| Compound | Space group | Method | K 3p PDOS per atom integrated over occupied states | Occupied K 3p band center relative to the valence band maximum [eV] | Ce 5d PDOS per atom integrated over occupied states | Ce 4f PDOS per atom integrated over occupied states | Occupied Ce 4f band center relative to the valence band maximum [eV] | I 5p PDOS per atom integrated over occupied states |
|---|---|---|---|---|---|---|---|---|
| K2CeI6 | R-3 | r2SCAN+rVV10 | 6.0 | -12.72 | 2.1 | 1.1 | -0.44 | 5.3 |